DFT results

| Crystal | Space group | Method | Result |
|---|---|---|---|
| Nd$_{2}$W$_{2}$O$_{7}$(TeO$_{3}$)$_{2}$ | P-1 | r2SCAN | NN W–O separation 1.75 Å; NN Te–O separation 1.85 Å; NN Nd–O separation 2.36 Å |
| Nb$_{4}$Rh$_{5}$Bi$_{5}$ | I-4 | r2SCAN | NN Nb–Rh separation 2.57 Å; NN Rh–Bi separation 2.68 Å |
| ScRu2Sn | P4/mmm | r2SCAN | NN Ru–Sn separation 2.74 Å; NN Sc–Ru separation 2.80 Å |
| Mn$_{3}$Pd$_{7}$Cu$_{2}$ | Fmmm | r2SCAN | NN Mn–Pd separation 2.66 Å; NN Pd–Cu separation 2.67 Å; smallest palladium–palladium separation d$_{min}$ 2.72 Å |
| Mg$_{3}$Co$_{2}$In$_{7}$ | C2/c | r2SCAN | NN Co–In separation 2.58 Å; NN Mg–Co separation 2.77 Å |
| SrFe$_{6}$Ge$_{6}$ | P6/mmm | r2SCAN | smallest germanium–germanium separation d$_{min}$ 2.47 Å; NN Fe–Ge separation 2.53 Å; NN Sr–Ge separation 2.88 Å |
| Ba$_{2}$Au$_{4}$Zn$_{3}$Ge | P-4m2 | r2SCAN | NN Au–Zn separation 2.64 Å; NN Au–Ge separation 2.66 Å; NN Ba–Au separation 3.47 Å |
| Li2Y2NpS6 | C2/m | r2SCAN | NN Np–S separation 2.67 Å; NN Y–S separation 2.71 Å; NN Li–S separation 2.72 Å |
| C$_{4}$H$_{17}$N$_{8}$O$_{4}$PS$_{2}$ | P-1 | r2SCAN+rVV10 | NN H–O separation 0.97 Å; NN H–N separation 1.01 Å; NN C–N separation 1.31 Å; NN H–P separation 1.41 Å; NN P–O separation 1.53 Å; NN C–S separation 1.68 Å |
| CdP$_{4}$O$_{11}$ | P-1 | r2SCAN | NN P–O separation 1.45 Å; NN Cd–O separation 2.22 Å |
| NaGe$_{2}$BO$_{6}$ | C2/c | r2SCAN | NN B–O separation 1.48 Å; NN Ge–O separation 1.74 Å; NN Na–O separation 2.27 Å |
| AcPuO$_{5}$ | Immm | r2SCAN+U | NN Pu–O separation 1.86 Å; NN Ac–O separation 2.50 Å |